First-principles data

CoNi2 (No. 12)
functional: r²SCAN
convex hull distance ΔE_hull: 24 meV atom⁻¹
cohesive energy: 4.67 eV per atom
N(E_F): 0.96 per eV per atom
γ_band: 6.78 mJ/(mol K²)
density: 9.23 g/cm3

AuMg4Pd2Pt (No. 166)
functional: r²SCAN
convex hull distance ΔE_hull: 9 meV atom⁻¹
cohesive energy: 3.76 eV per atom
N(E_F): 0.31 per eV per atom
γ_band: 5.84 mJ/(mol K²)
density: 9.07 g/cm3
formation energy with SOC: -0.728 eV per atom

Ni9GaSi2 (P4/mmm)
functional: r²SCAN
convex hull distance ΔE_hull: 0.0 meV atom⁻¹
cohesive energy: 4.89 eV per atom
N(E_F): 0.61 per eV per atom
γ_band: 17.3 mJ/(mol K²)
density: 8.52 g/cm3

AgCa5Pd2 (No. 140)
functional: r²SCAN
convex hull distance ΔE_hull: 0.0 meV atom⁻¹
cohesive energy: 3.18 eV per atom
N(E_F): 0.63 per eV per atom
γ_band: 11.92 mJ/(mol K²)
density: 3.94 g/cm3

ZrNi2Ga3 (P6/mmm)
functional: r²SCAN
convex hull distance ΔE_hull: 54 meV atom⁻¹
cohesive energy: 4.43 eV per atom
N(E_F): 0.36 per eV per atom
γ_band: 5.16 mJ/(mol K²)
density: 8.05 g/cm3

Ca2PaRh2 (No. 15)
functional: r²SCAN
convex hull distance ΔE_hull: 0.0 meV atom⁻¹
cohesive energy: 4.90 eV per atom
N(E_F): 0.67 per eV per atom
γ_band: 7.85 mJ/(mol K²)
density: 6.84 g/cm3
formation energy with SOC: -0.624 eV per atom

AgTe3TlU (No. 63)
functional: r²SCAN+rVV10
convex hull distance ΔE_hull: 0.0 meV atom⁻¹
cohesive energy: 3.83 eV per atom
N(E_F): 0.38 per eV per atom
γ_band: 5.34 mJ/(mol K²)
density: 8.18 g/cm3
formation energy with SOC: -0.637 eV per atom

NbV4W5 (P4/mmm)
functional: r²SCAN
convex hull distance ΔE_hull: 43 meV atom⁻¹
cohesive energy: 6.55 eV per atom
N(E_F): 0.78 per eV per atom
γ_band: 18.4 mJ/(mol K²)
density: 13.55 g/cm3
formation energy with SOC: -0.038 eV per atom

As3MnSr3 (No. 62)
functional: r²SCAN+rVV10
convex hull distance ΔE_hull: 57 meV atom⁻¹
cohesive energy: 3.80 eV per atom
N(E_F): 0.28 per eV per atom
γ_band: 4.62 mJ/(mol K²)
density: 4.62 g/cm3

RhZn2 (Pnma)
functional: r²SCAN
convex hull distance ΔE_hull: 9 meV atom⁻¹
cohesive energy: 3.21 eV per atom
N(E_F): 0.32 per eV per atom
γ_band: 2.22 mJ/(mol K²)
density: 9.57 g/cm3

AuRu2Ti3 (No. 123)
functional: r²SCAN
convex hull distance ΔE_hull: 77 meV atom⁻¹
cohesive energy: 5.65 eV per atom
N(E_F): 0.71 per eV per atom
γ_band: 9.96 mJ/(mol K²)
density: 9.81 g/cm3
formation energy with SOC: -0.654 eV per atom

Magnéli phase O49W18
functional: r²SCAN+U
convex hull distance ΔE_hull: 8 meV atom⁻¹
N(E_F): 0.09 per eV per atom
γ_band: 14.7 mJ/(mol K²)
density: 7.66 g/cm3
density of states at the Fermi level with spin-orbit coupling: 0.10 per eV per atom
lab value: density = 7.78 g/cm³ (γ-tungsten oxide (WO2.72), monoclinic, X-ray)